First-principles data

r²SCAN+rVV10 predicts that amorphous Hf0.78Al0.22Ox (remark: a learned potential made the glass) has an average Z*(Al) of 3.05 e, an average Z*(Hf) of 4.90 e and an average Z*(O) of -2.38 e.
r²SCAN+rVV10 predicts that Im-3m Mo(110) on C2/c SrGa4O7(001) has a shortest interatomic distance across the interface of 2.06 angstrom and an interfacial dipole of 1.02 eV.
hybrid DFT (HSE06) predicts that Te on Si's site next to interstitial N in diamond cubic Si [Fd-3m] has a binding energy E_b (> 0 is attractive) for E_F at the VBM of 0.45 eV, a binding energy E_b (> 0 is attractive) for E_F at midgap of 1.52 eV, a binding energy E_b (> 0 is attractive) for E_F at the CBM of 1.27 eV and a binding energy E_b (> 0 is attractive) for neutral defects of 1.55 eV.
r²SCAN with HSE06's shift predicts that amorphous Hf0.66Sc0.2Zr0.14O1.9 (remark: a learned potential made the glass) has a theoretical E_Tauc of 5.438 eV and a n at 633 nm of 2.099.
DFT (r2SCAN) predicts that TaMn [Pm-3m, no. 221] has a shear modulus μ of 129 GPa and an E of 332 GPa.
r²SCAN+rVV10 shifted to the HSE06 gap predicts that Tl2SnBr6 [I4/m, no. 87] has a theoretical absorption onset relative to the band gap of 0.32 eV, a photon energy hν at the 10 per micron onset of direct absorption of 3.50 eV, an α at 589 nm (direct transitions only) of 0.00 per μm and a η_max of an ideal 0.5 μm thick solar cell (direct transitions only) of 9.0 %.
r²SCAN with HSE06 band edges predicts that a copper self-interstitial (Cu_i) in Cu3PSe3S [Cm, no. 8] has a number of unpaired electrons per defect of charge +1 of 0.00 and a number of unpaired electrons per defect of charge 0 of 1.
Boltzmann equation in r²SCAN+U, with Pt's mass set to 54.9 gives Pt2TiO6 [P4_2/mnm, no. 136] (temperature: 300, mass of: Pt, mass: 54.9) an interband tunnelling share of the lattice thermal conductivity at 300 K (Boltzmann equation, r²SCAN+U, modified mass for one element) of 1.65 %, a τ_4ph⁻¹/τ_tot⁻¹ of heat-carrying modes (300 K, BTE, r²SCAN+U, modified mass for one element) of 7.2 %, a phonon MFP at 50% κ_L accumulation at 300 K from the r2SCAN+U BTE with the atomic mass of one element modified of 68.3 nm, a lattice thermal conductivity along the a axis at 300 K from the Boltzmann transport equation using r²SCAN+U, with the mass of one element altered of 28.80 W/(m K), a lattice thermal conductivity along the b axis at 300 K (BTE, r2SCAN+U) with the atomic mass of one element modified of 28.80 W/(m K) and a κ_ph ∥ c (300 K, phonon BTE, r2SCAN+U, mass of one atomic species changed) of 38.23 W/(m K).
r²SCAN+rVV10 with HSE06 band edges predicts that F-43m ScAuSn(110) on P42/mnm TiO2(110) has a ΔE_v (ScAuSn relative to TiO2) of 3.28 eV and a ΔE_c (ScAuSn relative to TiO2) of 0.0602 eV.
DFT (r2SCAN) gives InAl3N4 (10-1) [Cm, no. 8] (InAlN2-terminated, with N beneath, from the bulk band edges) a CBM depth below vacuum of 2.28 eV.
hybrid DFT (HSE06) gives CaFe2O4-type BaGd2O4 a theoretical smallest direct gap of 4.68 eV and a theoretical band gap in the presence of spin-orbit coupling of 4.66 eV.
DFT (r2SCAN) gives Rb2Pb(SeO4)2 (0001) [R-3m, no. 166] (Rb-terminated, with 3 O beneath, from the bulk band edges) a CBM depth below vacuum of 0.55 eV.
r²SCAN+rVV10 predicts that amorphous Sb28Ge19Te32Se21 (remark: a learned potential made the glass) has a dens. of 5.51 g cm⁻³.
DFT (r2SCAN) gives BaCdS2 [R-3m, no. 166] a lowest zone-centre optic mode frequency (negative when imaginary) of 55.94 cm⁻¹.
DFT (r2SCAN) predicts that Sc3Cu2Zn [P4/mmm, no. 123] (uniaxial strain ε = +1% along [110]) has a unit-cell edge length a of 3.267 angstrom, a c lattice constant of 9.860 angstrom, a mass per unit volume of 5.166 g cm⁻³, an average nearest-neighbour interatomic distance of 2.805 angstrom, a shortest bond length from Cu to its first coordination sphere of 2.784 angstrom and a maximum first-shell bond length around copper of 2.842 angstrom.
r²SCAN+rVV10 gives BaIn2P2 [P6_3/mmc, no. 194] a net magnetic moment μ of 0.00 μB/atom.
DFT (r2SCAN) predicts that Sc(OH)3 [R-3, no. 148] has a formation energy of -2.06 eV/atom. Experiment gives Sc(OH)3 (Im-3) a formation enthalpy of -1363.6 kJ/mol (298 K).
r²SCAN+rVV10 with HSE06 band edges gives carbon at the phosphorus position (C_P) in CuPt-ordered In2AsP a (−/0) thermodynamic transition level above the valence band edge of 0.02 eV and a (−/0) thermodynamic transition level below the conduction band edge of 0.81 eV.
r²SCAN+rVV10 shifted to the HSE06 gap gives NaSr2InCl8 [P2/m, no. 10] a refractive index at 589 nm at 11° to the c axis of 1.70, a refractive index at 589 nm in a direction 10° from the a axis of 1.70 and a RI at 589 nm (along b) of 1.72.
DFT (r2SCAN) gives La5GeSi2 [I4/mcm, no. 140] a ρλ figure of merit along the worst transport axis of 52.7 ×10⁻¹⁶ Ω m² and a current spin polarization of 22 %.
HSE06 + spin-orbit coupling gives the interface of GaAs with AlP, strained to GaAs0.5625P0.4375 (110) a ΔE_c (AlP relative to GaAs) of -0.416 eV, a ΔE_v (GaAs relative to AlP) of 1.15 eV, a theoretical bandgap of GaAs of 1.42 eV and a theoretical bandgap of AlP of 2.15 eV.
DFT (r2SCAN) predicts that LiRaPO4 [P31c, no. 159] has a conduction-band density-of-states effective mass of 0.48 mₑ, an effective DOS N_c (T = 300 K) of 8.4e+18 cm⁻³, an energy separation to the next conduction band of 1.26 eV, a m_h* of 2.7 mₑ, a hole DOS effective mass of 4.5 mₑ and an effective valence band density of states (300 K) of 2.4e+20 cm⁻³.
DFT (r2SCAN) gives A15 Mo3Pt [Pm-3n] (remark: doubtful) a N(E) within ~0.2 eV of E_F of 0.877 states/eV per atom.
r²SCAN+rVV10 predicts that Ba2Ca2P2O [I4/mmm, no. 139] has a m_n* parallel to the (001) plane of 0.20 mₑ and an electron m* (∥ c) of 1.3 mₑ.
DFT (r2SCAN) predicts that Dy3ZrNi4B16 (112) [I-4m2, no. 119] (spin polarization neglected) has a surface energy per unit area of 2.35 J/m2.
DFT (r2SCAN) predicts that Ta5Cr4Al [P4/mmm, no. 123] has a g(E_F) of 0.52 per eV per atom.
DFT (r2SCAN) gives Ba3Lu2WO9 [P-3m1, no. 164] a mean Bader charge on barium atoms of 1.59 e, a mean Bader charge on lutetium atoms of 2.16 e, a mean Bader charge on tungsten atoms of 3.13 e and a mean Bader charge on oxygen atoms of -1.36 e.
DFT (r2SCAN) predicts that Sr2Ni2Ir [Immm, no. 71] has a density of states at the Fermi level with spin-orbit coupling of 0.58 per eV per atom.
DFT (r2SCAN) predicts that NiCu3 [R-3m] has an unscreened Drude plasma energy of 7.00 eV, a minimum unscreened ħω_p over polarizations of 6.65 eV, a lowest plasmon energy of 10.60 eV, a −Re(ε)/Im(ε) at a wavelength of 633 nm of 0.76, an opaque-surface solar absorptance α_sol of 27 % and a T_lum (film thickness 10 nm) of 29 %.
DFT (r2SCAN) predicts that Sc12Co5Ga [Immm, no. 71] has a principal component of the electric field gradient at the gallium site of -4.39 ×10²¹ V/m², a η_Q(Ga) of 0.85, an absolute value of the nuclear quadrupole coupling constant of gallium of 18.2 MHz and a highest Ga NQR frequency of 10.1 MHz.
DFT (r2SCAN) gives KTlCu2Br4 [I222, no. 23] a V/N of 30.6 Å³/atom.
DFT (r2SCAN) predicts that Li2CaPbCl6 [R3, no. 146] (uniaxial strain ε = +1.5% along [0001]) has a strain-induced change in total energy of 0.313 meV/atom and a uniaxial stress (tension positive) of 0.372 GPa.